Simulation summary

## ClScSe (Pmmn)
r2SCAN+rVV10+SOC results
unit-cell volume: 148.1 Å³
number of formula units Z: 2
volume per atom: 24.68 Å³

## Hf4Mo (R-3m)
optB86b-vdW results
cell volume V (hexagonal axes, 15 atoms): 303.6 Å³

## CN2V3 (Ima2)
DFT (r2SCAN) results
unit cell volume (24 atoms): 225.1 Å³

## AlAsO4 (C2221)
MS2 results
cell volume (Z = 4): 365.6 Å³

## CoTi4Zr (P4/mmm)
DFT (r2SCAN) results
cell volume V: 101.1 Å³
number of formula units Z: 1

## TaNb3Ru4 (Cmmm)
PET-MAD-S 1.6 (machine-learned potential) results
unit cell volume: 253.6 Å³
number of formula units Z: 2
volume per atom: 15.85 Å³

## Ag2La3Mg5 (P4/mbm)
DFT (r2SCAN) results
cell volume (Z = 2): 534.4 Å³

## CaFe6Ga6 (Immm)
DFT (r2SCAN) results
volume of the conventional unit cell: 374.7 Å³
number of atoms in the cell: 26